First-principles data

[GFN1-xTB (tight binding)] hexagonal-diamond germanium: unit-cell volume (4 atoms) = 97.41 Å³
[r2SCAN+rVV10] NaAlGe [P4/nmm]: unit-cell volume = 125.1 Å³, number of atoms in the cell = 6
[HSE06 hybrid DFT] TaAu5 [C2/m]: unit-cell volume (12 atoms) = 210.9 Å³
[HSE06 hybrid DFT] tricalcium tungstate [P21/c]: unit-cell volume (20 atoms) = 257.2 Å³
[r2SCAN meta-GGA] S4SnTi2 [C2/m]: unit-cell volume = 296.0 Å³, number of formula units Z = 2
[DFT (PBEsol)] L10 ZnPt [P4/mmm]: unit-cell volume (Z = 1) = 27.91 Å³
[HSE12s+SOC] C4NbRuW2 [Cmm2]: unit-cell volume (16 atoms) = 163.4 Å³
[Stillinger-Weber (force field)] Cd4S3Te [Amm2]: unit-cell volume (16 atoms) = 430.9 Å³, volume per atom = 26.93 Å³